DFT results

At the PET-MAD-S 1.6 (machine-learned potential) level, In3GaTeSe3 [Pm, no. 6] shows a unit-cell volume of 224.5 Å³, a number of formula units Z of 1 and a volume per atom of 28.06 Å³.
According to optB86b-vdW, Ti3Nb3W2O16 [P-1, no. 2] has a unit-cell volume (24 atoms) of 270.0 Å³.
According to r2SCAN+rVV10, NaSbSe2 [Fd-3m, no. 227] has a unit-cell volume (64 atoms) of 1617 Å³ and a volume per atom of 25.26 Å³.
At the PBEsol+SOC level, Li4PbSb2 [R-3m, no. 166] shows a unit-cell volume (hexagonal axes) of 465.5 Å³, a number of atoms in the cell of 21 and a volume per atom of 22.17 Å³.
According to r2SCAN+rVV10, HfPdSi [Pnma, no. 62] has a unit-cell volume (Z = 4) of 190.7 Å³ and a volume per atom of 15.89 Å³.
According to r2SCAN+rVV10, AgZnF4 [P21/c, no. 14] has a unit-cell volume (Z = 2) of 142.8 Å³.
According to DFT (PBE), La2BiAlO6 [R-3, no. 148] has a unit-cell volume (hexagonal axes) of 424.5 Å³ and a number of formula units Z of 3.
At the SevenNet-l3i5+D3(BJ) (machine-learned potential) level, ZrSi2N4 [Cc, no. 9] shows a unit-cell volume of 302.8 Å³, a number of atoms in the cell of 28 and a volume per atom of 10.81 Å³.
At the r2SCANh level, La11YIn8Ga12O48 [F222, no. 22] shows a unit-cell volume (320 atoms) of 4298 Å³.
At the LAK level, La2ScAlO6 [R-3, no. 148] shows a unit-cell volume (hexagonal axes) of 371.7 Å³ and a number of formula units Z of 3.
At the r2SCAN+rVV10 level, Ba2Bi3SbO12 [P-31m, no. 162] shows a unit-cell volume of 606.6 Å³ and a number of atoms in the cell of 36.
At the DFT (r2SCAN) level, ThO2 [Fm-3m, no. 225] shows a unit-cell volume (Z = 4) of 175.8 Å³.
According to DFT (PBE), Tb2NH3 [Pn-3m] has a unit-cell volume (12 atoms) of 152.5 Å³ and a volume per atom of 12.71 Å³.
At the r2SCAN+rVV10 level, Mg3P2 [P42/nmc] shows a unit-cell volume of 865.6 Å³ and a number of atoms in the cell of 40.
At the DFT (PBEsol) level, Ge3Si3N8 [P-6] shows a unit-cell volume of 159.1 Å³ and a number of formula units Z of 1.
At the B1WC level, Zn3HgSe2Te2 [Amm2, no. 38] shows a unit-cell volume (16 atoms) of 423.3 Å³ and a volume per atom of 26.46 Å³.